DFT results

We ran PBEsol on BaMgAg2V2O8 [P-3] (+2.25% uniaxial strain along [1-100]) and found that its lowest optical phonon at the zone centre (negative if imaginary) is 30.30 cm⁻¹. We ran SevenNet-0+D3(BJ) (machine-learned potential) on CaAgSeBr [R-3m] (on the lattice of CaAgSeI) and found that its lowest optical phonon at the zone centre (negative if imaginary) is 28.95 cm⁻¹.